Nb2TaC3 (P-3m1) by DFT-PBEsol → cell volume 65.96 Å³, number of formula units Z 1
K₃AgO₂ (Ibam, orthorhombic) by DFT (r2SCAN) → cell volume (Z = 4) 488.4 Å³
YVO₄ (yttrium vanadate) (P4/nbm, tetragonal) by PET-OMAD-S (machine-learned potential) → cell volume (Z = 2) 137.8 Å³
TiF (titanium(I) fluoride) (P3m1, trigonal) by r2SCAN+U+rVV10 → cell volume 54.28 Å³, number of formula units Z 2
K₃RhClF₅ (Cm, monoclinic) by DFT-PBEsol → cell volume (20 atoms) 429.4 Å³, volume per atom 21.47 Å³
chalcopyrite CuBS₂ by r2SCAN+rVV10 → cell volume 223.0 Å³, number of formula units Z 4, volume per atom 13.94 Å³
Cr3Ru2Al8 (I-43m) by DFT (r2SCAN) → cell volume 757.1 Å³, number of formula units Z 4, volume per atom 14.56 Å³
Sc₄Sb₂Se₉ (Cm, monoclinic) by DFT (LDA) → cell volume 720.4 Å³, number of formula units Z 2
NaSmP₂S₆ (P2₁/c, monoclinic) by B3LYP → cell volume (40 atoms) 965.6 Å³
Pd₂AuGaO₅ (C2/m, monoclinic) by DFT (r2SCAN) → cell volume (144 atoms) 1679 Å³
Mg₃V₂O₈ (magnesium orthovanadate) (Cmce, orthorhombic) by DFT-PBEsol → cell volume 573.0 Å³, number of formula units Z 4
Ca₂Y₂BeN₄ (C2/m, monoclinic) by DFT (r2SCAN) → cell volume (36 atoms) 530.3 Å³, volume per atom 14.73 Å³
TaCr₂AlC₂ (P6₃/mmc, hexagonal) by DFT (r2SCAN) → cell volume (12 atoms) 141.7 Å³
AlB3P4 (P-43m) by PET-OMAD-S (machine-learned potential) → cell volume 109.5 Å³, number of atoms in the cell 8
Ta₄AlC₃ MAX phase by revTPSS → cell volume (16 atoms) 202.4 Å³
YNi₄B (P6/mmm, hexagonal) by DFT-PBEsol → cell volume 143.7 Å³, number of formula units Z 2, volume per atom 11.97 Å³
In₄BAs₅ (I-4, tetragonal) by PBE0 → cell volume (Z = 2) 490.2 Å³
D022 TlPd₃ by DFT-PBEsol → cell volume 128.9 Å³, number of formula units Z 2
TaNi4Al3 (R-3m) by DFT (r2SCAN) → cell volume (hexagonal axes, Z = 3) 299.8 Å³
NbIrGe (P-42m, tetragonal) by hybrid DFT (HSE06) → cell volume (Z = 4) 217.0 Å³
thortveitite-type magnesium diarsenate (C2/m, monoclinic) by DFT (r2SCAN) → cell volume 259.8 Å³, number of formula units Z 2
ordered Ga₀.₆Al₀.₄Sb (R3m, rhombohedral) by DFT (r2SCAN) → cell volume (hexagonal axes) 872.8 Å³, number of atoms in the cell 30, volume per atom 29.09 Å³
RuCu (P-6m2) by DFT-PBE → cell volume 26.26 Å³, number of atoms in the cell 2
KSi2BO6 (P212121) by DFT (r2SCAN) → cell volume 489.6 Å³, number of formula units Z 4
Ca₃PdGa₃Sn₂ (P-62m, hexagonal) by DFT (r2SCAN) → cell volume (Z = 1) 205.0 Å³
tetragonal CsAuBr₃ perovskite by r2SCAN+rVV10 → cell volume 664.4 Å³, number of formula units Z 4
MoB₂O₆ (P-1, triclinic) by DFT (r2SCAN) → cell volume (36 atoms) 447.8 Å³
Na₂Ca₂N (R-3m, rhombohedral) by optB86b-vdW → cell volume (hexagonal axes, 15 atoms) 416.8 Å³
Ga6PNAs3Sb (Cm) by PET-MAD-S 1.6 (machine-learned potential) → cell volume 504.6 Å³, number of formula units Z 2
Y₄Pt₄Ga (C2/m, monoclinic) by hybrid DFT (HSE06) → cell volume (Z = 2) 391.0 Å³
Y₂Mn₂Co₁₅ (R-3m, rhombohedral) by DFT (r2SCAN) → cell volume (hexagonal axes, 57 atoms) 733.6 Å³
Zr₄PdAu (Cmmm, orthorhombic) by DFT (r2SCAN) → cell volume (12 atoms) 247.4 Å³